First-principles data

According to r²SCAN, hexagonal perovskite Ba5Ta4O15 has an αe of 3.52, a binding energy of the electron polaron of 228 meV, a hole Fröhlich parameter αh of 5.01, a hole polaron stabilization energy of 332 meV and an average ħω_LO of 62 meV. At the r²SCAN level, CaAl2O4 [P2_1/m, monoclinic] shows an αe of 3.57, a binding energy of the electron polaron of 327 meV, a hole Fröhlich parameter αh of 3.74, a hole polaron stabilization energy of 344 meV and an average ħω_LO of 87 meV. At the r²SCAN level, Ge2SiO6 [C2/c, monoclinic] shows an αe of 1.88, a binding energy of the electron polaron of 144 meV, an electron-polaron mass m_pol of 0.72 m₀, a hole Fröhlich parameter αh of 6.48 and an average ħω_LO of 75 meV. According to r²SCAN, high-pressure δ-V2O5 has an αe of 2.08, a binding energy of the electron polaron of 169 meV, a hole Fröhlich parameter αh of 2.04 and a hole polaron stabilization energy of 171 meV. At the r²SCAN level, GaAl(BO3)2 [R-3, rhombohedral] shows an αe of 2.57, a binding energy of the electron polaron of 237 meV, an electron-polaron mass m_pol of 1.6 m₀, a hole Fröhlich parameter αh of 3.61, a hole polaron stabilization energy of 345 meV and a hole effective mass including the polaron correction of 5.2 m₀. At the r2SCAN+rVV10 and r2SCAN level, BaSn2S5 [Pccn, orthorhombic] shows an αe of 1.06, a binding energy of the electron polaron of 32 meV, an electron-polaron mass m_pol of 0.45 m₀ and an average ħω_LO of 30 meV. At the r²SCAN level, spinel ZnGa2O4 [Fd-3m] shows an αe of 1.14, a binding energy of the electron polaron of 89 meV, an electron-polaron mass m_pol of 0.33 m₀, a hole Fröhlich parameter αh of 3.39, a hole polaron stabilization energy of 276 meV and an average ħω_LO of 78 meV. At the r²SCAN level, Ho2O2(SO4) [C2/c, monoclinic] shows an αe of 3.54, a binding energy of the electron polaron of 209 meV, an electron-polaron mass m_pol of 2.5 m₀, a hole Fröhlich parameter αh of 6.47 and an average ħω_LO of 56 meV. At the r²SCAN level, Sr6Ta2O11 [P1, triclinic] shows an αe of 2.66, a binding energy of the electron polaron of 166 meV, an electron-polaron mass m_pol of 1.2 m₀ and an average ħω_LO of 60 meV. According to r²SCAN, Bi4MgO8 [P1, triclinic] has an αe of 2.14, a binding energy of the electron polaron of 110 meV, an electron-polaron mass m_pol of 1.3 m₀ and an average ħω_LO of 50 meV. According to r²SCAN, LaY3Sc4O12 [Pm, monoclinic] has an αe of 4.22, a binding energy of the electron polaron of 317 meV, a hole Fröhlich parameter αh of 3.47, a hole polaron stabilization energy of 259 meV and an average ħω_LO of 70 meV. According to r²SCAN, ordered Hf0.75Ti0.25O2 [I-42m, tetragonal] has an αe of 5.55, a hole Fröhlich parameter αh of 3.67, a hole polaron stabilization energy of 243 meV, a hole effective mass including the polaron correction of 4.3 m₀ and an average ħω_LO of 63 meV. According to r²SCAN, MgCdSi2P4 [I-4] has an αe of 0.274, a binding energy of the electron polaron of 13 meV, an electron-polaron mass m_pol of 0.41 m₀, a hole Fröhlich parameter αh of 0.293, a hole polaron stabilization energy of 14 meV and a hole effective mass including the polaron correction of 0.45 m₀. At the r²SCAN level, ScTaSi2O8 [I-4m2, tetragonal] shows an αe of 3.73, a binding energy of the electron polaron of 324 meV, a hole Fröhlich parameter αh of 3.84, a hole polaron stabilization energy of 334 meV and an average ħω_LO of 82 meV. According to r2SCAN+rVV10 and r2SCAN, ordered CdSe0.2S0.8 [R3m, rhombohedral] has an αe of 0.486, a binding energy of the electron polaron of 17 meV, an electron-polaron mass m_pol of 0.15 m₀, a hole Fröhlich parameter αh of 1.39 and a hole polaron stabilization energy of 49 meV. According to r²SCAN, BaZn(SO4)2 [P-3, trigonal] has an αe of 3.37, a binding energy of the electron polaron of 158 meV, an electron-polaron mass m_pol of 1.1 m₀, a hole Fröhlich parameter αh of 7.25 and an average ħω_LO of 45 meV.